r2SCAN+U run on CuFeO3 (space group R-3) finished: effective mass of electrons in the (001) plane = 2.7 m_0, electron effective mass along c = 1.6 m_0
r2SCAN run on bismuth zinc titanate (space group P4mm) finished: effective mass of electrons in the (001) plane = 0.37 m_0, electron effective mass along c = 0.47 m_0
r2SCAN run on Ba2ZnO3 (space group C2/c) finished: electron effective mass along [010] = 0.35 m_0, effective electron mass at 25° to the a* axis = 0.40 m_0, electron effective mass at 25° from the c axis = 0.44 m_0
r2SCAN+rVV10 run on K3CrPu2Se6 (space group C2/m) finished: electron effective mass along [010] = 1.8 m_0, effective mass of electrons at an angle of 7° to the crystallographic a axis = 2.2 m_0, electron effective mass at 7° from c* = 9.7 m_0
r2SCAN+U run on CsMnCrF6 (space group P312) finished: effective mass of electrons in the (001) plane = 13 m_0, electron effective mass along c = 47 m_0
r2SCAN run on Ca2AgRh3O8 (space group R3m) finished: effective mass of electrons in the (001) plane = 9.1 m_0, electron effective mass along c = 15 m_0
r2SCAN run on Zr3Pd4Sb4 (space group I-42m) finished: effective mass of electrons in the (001) plane = 1.0 m_0, electron effective mass along c = 0.62 m_0
r2SCAN+rVV10 run on Ac2GeBr2 (space group P-3m1) finished: effective mass of electrons in the (001) plane = 0.31 m_0, electron effective mass along c = 0.74 m_0